First-principles data

NaW2O5(AsO4) in P212121, Pm on Na's site; DD-RSH-CAM (remark: further charges may be stable; 4f levels left out); E(+2/+1) - E_VBM: 3.82 eV; E_CBM - E(+2/+1): 0.86 eV
InSe3 in P1, Sb on Se's site, site 1a at 0.98 0.73 0.35; r2SCAN+rVV10 with HSE06 band edges (remark: further charges may be stable); E(+1/-1) - E_VBM: 0.65 eV; E_CBM - E(+1/-1): 0.76 eV